DFT results

## selenium(IV) oxide (No. 135)
r²SCAN+rVV10 results
unit cell volume: 347.5 Å³
number of formula units Z: 8

## HfTi3C4 (Cmmm)
HSE results
unit cell volume: 170.1 Å³
number of formula units Z: 2
volume per atom: 10.63 Å³

## scheelite strontium tungsten oxide
MS2 results
unit cell volume (24 atoms): 351.4 Å³

## Ca2SiSe5 (Cm)
optB88-vdW results
unit cell volume: 429.5 Å³
number of formula units Z: 2

## BaBiSr (No. 139)
r²SCAN+rVV10 results
unit cell volume: 504.6 Å³
number of formula units Z: 4
volume per atom: 42.05 Å³

## BiCaCuS3 (No. 11)
r²SCAN results
unit cell volume (12 atoms): 267.6 Å³

## HgMg4O6Zn (No. 12)
GGA-PBEsol results
unit cell volume (Z = 2): 246.9 Å³
volume per atom: 10.29 Å³

## Bi3CsMgZn3 (No. 25)
r²SCANh results
unit cell volume: 245.2 Å³
number of atoms in the cell: 8

## HgLiMgPd (No. 216)
r²SCAN results
unit cell volume: 271.5 Å³
number of formula units Z: 4

## ordered SnAs0.75P0.25 (No. 123)
r²SCAN results
unit cell volume (8 atoms): 185.8 Å³
volume per atom: 23.23 Å³

## Ca2Hf3O8 (No. 12)
HSE results
unit cell volume (Z = 2): 367.9 Å³

## AlGa3O4 (No. 1)
r²SCAN results
unit cell volume: 121.3 Å³
number of formula units Z: 1

## Ag7Pt (No. 225)
MACE-MPA-0 (machine-learned potential) results
unit cell volume (Z = 4): 561.6 Å³

## ordered WS1.5Te0.25Se0.25 (No. 6)
GFN1-xTB (tight binding) results
remark: doubtful: it relaxed to a cell whose proportions differ from the given one's by over 8%
unit cell volume: 208.8 Å³
number of atoms in the cell: 12

## rock-salt magnesium sulphide (No. 225)
PET-OMat-S (machine-learned potential) results
unit cell volume: 142.7 Å³
number of atoms in the cell: 8
volume per atom: 17.84 Å³

## La4PSbSe2 (No. 10)
r²SCAN+rVV10 results
unit cell volume (8 atoms): 237.4 Å³
volume per atom: 29.68 Å³